When Li3P (Fm-3m) (compare: structure) is calculated with LDA against the same structure, the energy in LDA above the lower structure in its try's report is 17 meV per atom.